Simulation summary

Compound  Space group  Theory  Remark  Magnetic moment per formula unit [μB]
CoF3  R-3c  DFT-PBE  doubtful; other calculations of this phase find no net moment  2.14